Simulation summary

compound, space group, functional, unscreened plasma energy of free electrons [eV], least unscreened plasma energy over polarisations [eV], lowest plasmon [eV], plasmonic quality −ε1/ε2 at 633 nm, sunlight absorbed by an opaque piece [%], daylight through a 10 nm film [%]
lanthanum iridium palladium germanide (LaIrPdGe₂), P4/nmm, r2SCAN, 4.33, 2.65, 15.38, 0.50, 41, 45